Calculated properties

With hybrid DFT (HSE06), we obtain for Bi6CrO12 (space group #148) a calculated direct gap Eg^dir of 1.39 eV, a calculated band gap including spin-orbit coupling of 1.00 eV and a calculated lowest direct bandgap including spin-orbit interaction of 1.36 eV.